DFT results

1. Bi2ZnSe4 [R-3m]: PBE+D3(BJ) unit cell volume (hexagonal axes) 528.9 Å³, number of atoms in the cell 21
2. sodium cobalt phosphate (NaCoPO4) [Aem2]: PBE unit cell volume 403.5 Å³, number of formula units Z 4
3. TiNbCo2Cu [Ama2]: PET-OMat-S (machine-learned potential) unit cell volume (Z = 8) 551.2 Å³, volume per atom 13.78 Å³
4. AlInZn4O7 [P6_3/mmc]: PBEsol unit cell volume 298.8 Å³, number of formula units Z 2
5. Mg2Cd2STe2Se [Amm2]: PET-OMat-S (machine-learned potential) unit cell volume 490.5 Å³, number of formula units Z 2
6. SnZnCs2Te4 [I-42m]: HSE06 unit cell volume 633.4 Å³, number of atoms in the cell 16
7. Zn4BeS2Se3 [R3m]: r2SCAN+rVV10 unit cell volume (hexagonal axes) 605.7 Å³, number of atoms in the cell 30
8. In2GaAs3 [Cm]: PBEsol unit cell volume 315.6 Å³, number of atoms in the cell 12, volume per atom 26.30 Å³
9. Te2Se2O3 [P1]: r2SCAN+rVV10 unit cell volume 840.4 Å³, number of formula units Z 6, volume per atom 20.01 Å³
10. Cu3AsS4 [P-43m]: PBEsol unit cell volume 136.3 Å³, number of formula units Z 1, volume per atom 17.04 Å³
11. Fe2Al5Ge5 [Cmcm]: PBE unit cell volume 770.9 Å³, number of formula units Z 4
12. tin carbide (SnC) [P6_3mc]: PET-OMat-S (machine-learned potential) unit cell volume 262.4 Å³, number of atoms in the cell 16, volume per atom 16.40 Å³